At the r2SCAN meta-GGA level, the (100) surface plane of CuCaGe$_2$ in Cmcm shows a work function of 3.71 eV.
At the r2SCAN meta-GGA level, TiNiGa in P-62m shows a plasma frequency of 2.25 eV, a rms Fermi velocity of 2.47 ×10⁵ m/s, a resistivity times mean free path of 29.4 ×10⁻¹⁶ Ω m², a lowest plasma frequency of 0.54 eV, a highest plasma frequency of 3.81 eV and a resistivity times mean free path along best axis of 10.7 ×10⁻¹⁶ Ω m².
According to r2SCAN with HSE06 band edges, As vacancy in chalcopyrite MgSiAs2 in I-42d (in the growth that favours it most) has a formation energy with Fermi level at valence band top (charge +3) of 2.05 eV, a formation energy with Fermi level at valence band top (charge +2) of 2.09 eV, a formation energy with Fermi level at valence band top (charge +1) of 2.17 eV, a formation energy with Fermi level at valence band top (charge 0) of 2.85 eV, a formation energy with Fermi level at valence band top (charge -1) of 3.86 eV and a formation energy with Fermi level at valence band top (charge -2) of 5.99 eV.
According to a dielectric-dependent hybrid + spin-orbit coupling, the interface of β-Al$_{0.25}$In$_{0.5}$Ga$_{1.25}$O$_3$ with β-(Al$_{0.125}$Ga$_{0.875}$)$_2$O$_3$ grown on β-Ga$_2$O$_3$(010) has an electron barrier from the first layer into the second of 0.536 eV, a calculated first layer's gap of 4.582 eV and a calculated second layer's gap of 5.240 eV.
According to HSE06 hybrid DFT, the (11$\bar{2}$0) surface plane of Ag$_2$LaCa$_2$Ge$_2$ in R$\bar{3}$m (9.1 Å film) has a density of states within about 0.2 eV of the Fermi level of 0.315 states/eV per atom.
At the r2SCAN meta-GGA level, CoMo$_4$Nb$_5$ in P4/mmm shows a volume of 16.3 Å³ per atom.
According to r2SCAN meta-GGA, MoGa$_6$O$_{12}$ in R$\bar{3}$ has a bulk modulus of 223 GPa.
According to r2SCAN meta-GGA, SnCu$_2$Tl$_2$S$_4$ in Ibam has a distance to the next valence band of 0.13 eV.
At the r2SCAN+U level, Pu$_3$PbRb$_2$O$_{12}$ in P$\bar{1}$ shows a net magnetic moment of 0.11 μB per atom.
At the DFT-LDA level, BiAsSe in C2/m shows a volume of 26.3 Å³ per atom.
According to r2SCAN+rVV10, Te$_2$S$_3$Cl in P$\bar{1}$ has a field gradient Vzz (Cl) of 10.5 ×10²¹ V/m², a field gradient's asymmetry (Cl) of 0.65, a quadrupole coupling size (Cl) of 20.8 MHz and a highest NQR line (Cl) of 11.1 MHz.
At the DFT-LDA level, SnSb2Te4 in R-3m (+1.2% biaxial strain in the (0001) plane) shows a calculated band gap of 0.15 eV.
According to r2SCAN meta-GGA, HfAg9 in C2/m has a permittivity at 633 nm (ε1) of -9.4 and a permittivity at 633 nm (ε2) of 22.
At the DFT (PBEsol) level, ordered In$_{0.25}$Al$_{0.75}$Sb in Pmm2 (-0.8% uniaxial strain along [100]) shows a calculated smallest direct gap of 0.914 eV.
At the r2SCAN+rVV10 level, HgAg$_4$Cl$_8$ in P$\bar{1}$ shows a formation energy of -0.64 eV per atom.
At the r2SCAN+rVV10 level, Pnma NiGe(101) on P63/mmc InSe(0001) (remark: this method failed a lab check: work of separation) shows a work of separation of 0.67 J/m².
According to r2SCAN and HSE06, ReCsF$_6$ in R$\bar{3}$ has a highest polar longitudinal frequency of 664 cm-1.
According to GFN1-xTB (tight binding), Ni2Co3RuSi4 in Pmm2 has a volume of 12.9 Å³ per atom.
At the r2SCAN+rVV10 level, Tl$_8$TeI$_3$Cl$_3$ in R$\bar{3}$m shows a calculated band gap of 1.51 eV.
According to DFT (PBEsol), Ca4Pd4Si3 in C2/c has a superconducting gap of 0.022 meV, a London penetration depth of 88 nm, a coherence length of 2500 nm, a Sommerfeld coefficient with phonon enhancement of 14 mJ/(K² mol of formula units), a states of both spins at Fermi level of 0.41 per eV per atom and a plasma energy of 2.6 eV.
According to r2SCAN meta-GGA, Hf2AlB6 in P6/mmm has an absorption of a small sphere in water (400 to 700 nm) of 13 μm²/μm³ and an absorption of a small sphere in water (700 to 1350 nm) of 6.8 μm²/μm³.
At the a photodiode's simulation (drift-diffusion, with HSE06's gap and AMSET on r2SCAN's bands) level, BiNa$_3$O$_4$ in P2/c shows a photodiode bandwidth of 2.24 GHz, a bandwidth-efficiency product of 2.24 GHz, a saturation current density of 123.9 A/cm² and a quantum efficiency at 248 nm of 100 %.
At the r2SCAN meta-GGA level, ZrMo7 in Im-3m shows a formation energy of 0.00 eV per atom.
At the r2SCAN meta-GGA level, Ag$_2$S$_2$O$_7$ (silver pyrosulfate) in P$\bar{1}$ shows an isochoric specific heat at 298 K of 0.481 J/(g K).
According to PET-OMAD-S (machine-learned potential), Hg5S4Se in I4/mmm has a bulk modulus of 75 GPa.
According to r2SCAN meta-GGA, ordered PdIn$_{0.5}$Ga$_{0.5}$ in P4/mmm has a volume of 16.0 Å³ per atom.
At the r2SCAN meta-GGA level, Bi$_2$Rh$_3$ in R$\bar{3}$m shows a density of 12.39 g/cm³, an energy above competing phases of 81 meV/atom, a cohesive energy of 4.25 eV/atom and a states at Fermi level of 0.28 per eV per atom.
According to r2SCAN+rVV10, C$_{13}$H$_{11}$NNiO$_6$ in P$\bar{1}$ has an energy above hull of 163 meV/atom, a cohesive energy of 5.21 eV/atom and a density of 1.88 g/cm³.
At the r2SCAN + spin-orbit coupling level, valence-band holes in MoZnCa$_2$O$_6$ in P2$_1$/c shows a Seebeck coefficient at 300 K (doping 1e+18 per cm³) of 739 μV/K, a Seebeck coefficient at 300 K (doping 1e+19 per cm³) of 542 μV/K, a Seebeck coefficient at 300 K (doping 1e+20 per cm³) of 356 μV/K and a Seebeck coefficient at 300 K (doping 1e+21 per cm³) of 197 μV/K.
At the PBEsol+DMFT level, RuCoCaGe$_2$ in I$\bar{4}$m2 shows a largest lasting moment of a d shell in the paramagnet of 0.164 μB, a largest instantaneous moment of a d shell of 1.429 μB and a mass enhancement of the quasiparticles of 1.238.
At the HSE06 + spin-orbit coupling level, Na3AlAs2 in Ibam shows a undoped conductivity over relaxation time (900 K) of 0.00038 ×10¹⁸ per Ω m s.
At the r2SCAN meta-GGA level, Cs3AuSi4 in Pmmn shows a vibrational free energy (50 K) of 27 meV/atom, a vibrational free energy (100 K) of 18 meV/atom, a vibrational free energy (200 K) of -11 meV/atom, a vibrational free energy (298 K) of -50 meV/atom, a vibrational free energy (600 K) of -214 meV/atom and a vibrational free energy (1000 K) of -490 meV/atom.